Task: estimate the GFN1-xTB (tight binding) result for zinc-blende SiGe [F-43m] (-1% biaxial strain in the (001) plane).
Answer: total energy per atom referenced to zero strain 1.705 meV/atom and avg. in-plane stress (+ = tension) -1.193 GPa

Task: estimate the PET-OMAD-S (machine-learned potential) result for rock-salt scandium monoselenide (remark: without LO-TO splitting).
Answer: highest Γ-point phonon frequency 246 cm-1

Q: What does r2SCAN meta-GGA give for ScCuGe [P-62m]?
A: The square root of the Fermi-surface average of v_F² is 3.75 10⁵ m/s and the ωp,max/ωp,min is 1.65.

Task: estimate the r2SCAN meta-GGA result for KLiF2 [P4/mmm].
Answer: calculated density 2.49 g/cc, energy above the lowest-energy combination of other phases 123 meV/atom and cohesive energy per atom 3.97 eV/atom